monoclinic Mg3Zn5Te8 in #6 / PET-MAD-S 1.6 (machine-learned potential) / unit cell volume (16 atoms) 485.8 Å³ / volume per atom 30.37 Å³
hexagonal K3V2F9 in #190 / PBE+U / unit cell volume (Z = 2) 458.4 Å³ / volume per atom 16.37 Å³
monoclinic V4Mo2N3 in #5 / DFT (r2SCAN) / unit cell volume 197.7 Å³ / number of atoms in the cell 18
triclinic Na2VIO7 in #2 / r2SCAN+U / volume of the unit cell 282.3 Å³ / number of formula units Z 2
orthorhombic Ca2SiSe4 in #65 / DFT (r2SCAN) / cell volume V 381.2 Å³ / number of atoms in the cell 14
monoclinic Ge2CdO2I2 in #12 / rVV10 / unit-cell volume 334.0 Å³ / number of atoms in the cell 14
orthorhombic Mn2Rh in #62 / DFT (r2SCAN) / volume of the unit cell 168.1 Å³ / number of formula units Z 4 / volume per atom 14.01 Å³
rock-salt BaS in Fm-3m / DFT (PBEsol) / unit cell volume (8 atoms) 255.1 Å³ / volume per atom 31.89 Å³